* CaZn<sub>3</sub>O<sub>4</sub> [Cm]: DFT-r2SCAN Δa/a (%) per 1% ΔV/V 0.39, percentage b-axis strain at 1% volumetric strain 0.28, percent change in lattice parameter c per 1% change in volume 0.40
* RhIr<sub>4</sub> [I4/m]: DFT-r2SCAN 16 component of the elastic stiffness tensor in Voigt notation -39.3 GPa
* Zr<sub>2</sub>Pd<sub>4</sub>ZnAl [P-3m1]: DFT-r2SCAN average volume per atom 17.0 Å3/atom
* CaMg5Pd6 [P2/m]: DFT-r2SCAN D(E<sub>F</sub>) 0.33 per eV per atom
* C20H20N6O8Zn [P-1]: r2SCAN+rVV10 K/G 2.67, compressional wave velocity 4.92 km s⁻¹, speed of sound (transverse waves) 2.46 km s⁻¹, mean sound velocity v<sub>m</sub> 2.76 km s⁻¹, T<sub>D</sub> 400 K, minimum phonon thermal conductivity 1.3 W/(m·K)
* ZrCu<sub>2</sub>Ga<sub>2</sub> [I4/mmm]: DFT-r2SCAN average net Bader charge per Zr atom 1.56 e, average net Bader charge per Cu atom -0.33 e, average net Bader charge per Ga atom -0.45 e
* Ho<sub>3</sub>S<sub>2</sub> [R-3m], (01-15) facet: DFT-r2SCAN surface energy γ 0.77 J/m2
* Cs3HIF [P21/m]: r2SCAN+rVV10 b-axis hole mass m<sub>h</sub>,b 6.1 m_e
* Pt2Ge on diamond(110): r2SCAN with HSE06 band edges (remark: this method failed its lab check) n-type SBH 4.09 eV, p-type SBH 1.21 eV
* Mn5Fe2 [C2/c]: DFT-r2SCAN maximum sphere-projected spin moment 3.58 μ_B
* RaAcAgTe<sub>3</sub> [Cmcm]: r2SCAN+rVV10 convex hull distance ΔE<sub>hull</sub> 0.0 meV per atom, energy of cohesion 4.24 eV/atom, calculated density 7.09 g/cc, formation enthalpy with spin-orbit coupling -1.528 eV/atom
* LiPuClF4 [C2/m]: DFT-r2SCAN convex hull distance ΔE<sub>hull</sub> 9 meV per atom, energy of cohesion 4.74 eV/atom, calculated density 5.06 g/cc, formation enthalpy with spin-orbit coupling -3.386 eV/atom
* Al<sub>4</sub>CO<sub>4</sub> (aluminium tetraoxycarbide) [Cmc2<sub>1</sub>], O on the C site, in the growth that favours it most: r2SCAN with HSE06 band edges defect formation energy with E<sub>F</sub> halfway between the VBM and CBM 2.16 eV
* Ru<sub>2</sub>NbSi [P4/mmm]: DFT-r2SCAN reflectance at 450 nm 50 %, reflectance at 550 nm 52 %, reflectance at 633 nm 52 %, reflectance at 650 nm 51 %
* NiCr3(OH)6Cl2 [R-3m]: r2SCAN+U shifted to the HSE06 gap refractive index in the long-wavelength limit 1.76, ion-clamped dielectric constant 3.11, n at 589 nm 1.80, Δn(λ → ∞) 0.014, birefringence Δn at 589 nm 0.015, Abbe no. 33
* TiNbCuAl3 [R3m]: DFT (LDA) density of electronic states g(E) within roughly 0.2 eV on either side of the Fermi level 0.625 states/eV per atom
* La<sub>2</sub>Ag<sub>2</sub>Al<sub>3</sub> [C2/m]: DFT-r2SCAN real part of the relative permittivity at 633 nm -3.5, imaginary part of the dielectric function at 633 nm 20
* Y<sub>3</sub>SbO<sub>3</sub> [C2/m]: DFT-r2SCAN 44 component of the elastic stiffness tensor in Voigt notation 43.9 GPa, 55 component of the elastic stiffness tensor in Voigt notation 51.7 GPa, 66 component of the elastic stiffness tensor in Voigt notation 49.8 GPa, 15 component of the elastic stiffness tensor in Voigt notation 6.6 GPa, 25 component of the elastic stiffness tensor in Voigt notation 4.2 GPa, 35 component of the elastic stiffness tensor in Voigt notation -7.4 GPa
* RhAgNiAl<sub>5</sub> [P3m1], at 2 GPa: mBEEF density of electronic states g(E) within roughly 0.2 eV on either side of the Fermi level 0.222 states/eV per atom
* TbPd₂Si₂ [No. 139]: DFT-r2SCAN reflectance at 450 nm 41 %, reflectance at 550 nm 51 %, reflectance at 633 nm 59 %, reflectance at 650 nm 59 %
* TiAg<sub>3</sub>Au<sub>12</sub> [P4/mmm]: DFT-r2SCAN density of states at the Fermi level with spin-orbit coupling 0.40 per eV per atom
* Zr8Ta [I4/mmm]: DFT-r2SCAN average volume per atom 22.7 Å3/atom
* Cr<sub>3</sub>RuRh<sub>2</sub> [P4/mmm]: DFT-r2SCAN calculated density 9.48 g/cc
* rhombohedral Ga<sub>7</sub>Te<sub>10</sub>(01-12)/cubic BeS(110) interface: r2SCAN+rVV10 with HSE06 band edges ΔE<sub>v</sub> (Ga<sub>7</sub>Te<sub>10</sub> relative to BeS) 1.88 eV, ΔE<sub>c</sub> (Ga<sub>7</sub>Te<sub>10</sub> relative to BeS) -0.71 eV